{"compound": "Cu₃Dy₃Sb₄", "space_group": "I4̄3d", "method": "r2SCAN", "shear modulus [GPa]": 56, "Young's modulus [GPa]": 138}
{"compound": "NdLiP₄O₁₂", "space_group": "C2/c", "method": "r2SCAN", "elastic constant (C44) [GPa]": 38.9, "elastic constant (C55) [GPa]": 31.4, "elastic constant (C66) [GPa]": 26.1, "elastic constant (C15) [GPa]": 9.3, "elastic constant (C25) [GPa]": 4.7, "elastic constant (C35) [GPa]": 16.7}
{"compound": "FeCoF₆", "space_group": "P1̄", "method": "r²SCAN+U", "field gradient Vzz (Co) [×10²¹ V/m²]": 23.3, "field gradient's asymmetry (Co)": 0.08, "quadrupole coupling size (Co) [MHz]": 236, "highest NQR line (Co) [MHz]": 50.6, "field gradient Vzz (Fe) [×10²¹ V/m²]": -1.68, "field gradient's asymmetry (Fe)": 0.26}
{"compound": "In₂HgCl₂", "space_group": "P2₁/m", "method": "r²SCAN+rVV10", "volume [Å³ per atom]": 28.0}
{"compound": "alpha-Cu3V2O8", "space_group": "P-1", "method": "r²SCAN+rVV10", "energy of formation [eV per atom]": -1.74}
{"compound": "Y₂NBrCl₂", "space_group": "C2/m", "method": "r²SCAN+SOC", "valence spin splitting [meV]": 0.00, "valence spin splitting coefficient α [eV Å]": 0.00, "conduction spin splitting [meV]": 0.00, "conduction spin splitting coefficient α [eV Å]": 0.00}
{"compound": "PbRb₂O₃", "space_group": "Pnma", "system": "Cl substitutional on O (ClO), Wyckoff position 4c at (0.34, 0.25, 0.39), growth conditions giving the defect its lowest formation energy", "method": "r²SCAN with HSE06 band edges", "remark": "further charges may be stable", "formation energy with Fermi level at valence band top (charge -1) [eV]": 4.82}
{"compound": "ScSbTe₃", "space_group": "Pnma", "system": "calculated at 300 K", "method": "r²SCAN+rVV10", "frequency below which heat is carried (50%) [cm-1]": 30, "frequency below which heat is carried (90%) [cm-1]": 80}